Simulation summary

Meep, on r²SCAN with the gap of HSE06 predicts that orthorhombic ZnAlSbTe (Pmn2_1, #31) has a flat-lens zone efficiency at λ = 365 nm of 11.1 %.